formula, functional, remark, result
"SrCaGe(001) [Pnma] on a Ga2O3(01-12) [R-3c] substrate, fit 2", r²SCAN+rVV10, -, work of separation 1.37 J/m²; shortest distance across 2.32 Å; interface dipole -0.708 eV
MoB2(01-12) [R-3m] on an YVO4(100) [I4_1/amd] substrate, r²SCAN+rVV10, this method failed a lab check: work of separation, work of separation 1.60 J/m²
V3Si(110) [Pm-3n] on a Ru(0001) [P6_3/mmc] substrate, r²SCAN+rVV10, -, work of separation 5.47 J/m²; shortest distance across 2.23 Å; contact potential -1.29 eV
MgO(100) [Fm-3m] on an OsP2(101) [Pnnm] substrate, r²SCAN+rVV10, -, work of separation 0.83 J/m²; shortest distance across 2.66 Å; interface dipole -1.55 eV
CaO(100) [Fm-3m] on a Li2O(111) [Fm-3m] substrate, r²SCAN+rVV10, -, work of separation 0.526 J/m²; shortest distance across 1.98 Å; interface dipole 0.306 eV
Y2SiO5(20-1) [C2/c] on a WSe2(0001) [P6_3/mmc] substrate, r²SCAN+rVV10, -, work of separation 0.38 J/m²; shortest distance across 2.78 Å; interface dipole 0.09 eV
R-3m NaN3(01-12) on Ibam Ba2ZnSb2(110), r²SCAN+rVV10, -, work of separation 0.274 J/m²; shortest distance across 2.95 Å; interface dipole -0.254 eV
Pd7Se4(010) [P2_12_12] on a Ru(0001) [P6_3/mmc] substrate, r²SCAN+rVV10, -, work of separation 3.00 J/m²; shortest distance across 2.41 Å; contact potential 0.05 eV
MgAl2Se4 bilayer, r²SCAN+rVV10, this method failed a lab check: work of separation, work of separation 0.235 J/m²
"RbLaSe2(0001) [R-3m] on a BaTiO3(210) [P4mm] substrate, fit 2", r²SCAN+rVV10, -, work of separation 0.502 J/m²; shortest distance across 2.69 Å; interface dipole -2.12 eV
NiO(100) [Fm-3m] on a CdSe(100) [F-43m] substrate, r²SCAN+rVV10, -, work of separation 0.88 J/m²; shortest distance across 2.27 Å; interface dipole -0.15 eV
P63/mmc GaS(0001) on I41/amd YVO4(100), r²SCAN+rVV10, -, work of separation 0.319 J/m²; shortest distance across 2.93 Å; interface dipole -0.105 eV
"PtSe2(0001) [P-3m1] on a Ru(0001) [P6_3/mmc] substrate, fit 2", r²SCAN+rVV10, -, work of separation 1.89 J/m²; shortest distance across 2.43 Å; contact potential -0.200 eV
"YIr2(111) [Fd-3m] on a Cu(111) [Fm-3m] substrate, fit 3", r²SCAN+rVV10, -, work of separation 3.51 J/m²; shortest distance across 2.54 Å; contact potential -1.25 eV
MoB2(10-11) [R-3m] on a ZrSiSe(001) [P4/nmm] substrate, r²SCAN+rVV10, -, work of separation 1.71 J/m²; shortest distance across 2.09 Å; contact potential -0.49 eV
RbI(110) [Fm-3m] on a RbLaS2(10-14) [R-3m] substrate, r²SCAN+rVV10, -, work of separation 0.28 J/m²; shortest distance across 3.29 Å; interface dipole -0.02 eV
Ag(111)/HfGeO4(112) interface, r²SCAN+rVV10, this method failed a lab check: a work of adhesion's change between two substrates, work of separation 1.28 J/m²; work of adhesion (at most twice the metal's surface energy) 1.28 J/m²; contact angle 88 degrees
Ti(0001) [P6_3/mmc] on an YScO3(100) [Pnma] substrate, r²SCAN+rVV10, this method failed a lab check: work of separation, work of separation 2.42 J/m²
In(101)/MoO2(010) interface, r²SCAN+rVV10, this method failed its lab check, work of separation 0.72 J/m²; work of adhesion (at most twice the metal's surface energy) 0.72 J/m²; contact angle 66 degrees
"C2/m TiO(001) on P63/mmc Ru(10-11), fit 4", r²SCAN+rVV10, -, work of separation 3.80 J/m²; shortest distance across 2.39 Å; contact potential -2.15 eV
Pt(111)/Pb-terminated PbTiO3(100) interface, r²SCAN+rVV10, this method failed a lab check: a work of adhesion's change between two substrates, work of separation 0.96 J/m²; work of adhesion (at most twice the metal's surface energy) 0.96 J/m²; contact angle 123 degrees
CoSi2(111) [Fm-3m] on a WC(11-20) [P-6m2] substrate, r²SCAN+rVV10, -, work of separation 3.64 J/m²; shortest distance across 1.85 Å; contact potential 0.417 eV
InGaP2(001) [P-4m2] [zincblende (100)] on a Sr2Si(001) [Pnma] substrate, r²SCAN+rVV10, -, work of separation 1.39 J/m²; shortest distance across 2.38 Å; interface dipole 2.13 eV
I4/mcm Fe2B(001) on I4/mcm Ba3SiO5(001), r²SCAN+rVV10, this method failed a lab check: work of separation, work of separation 1.63 J/m²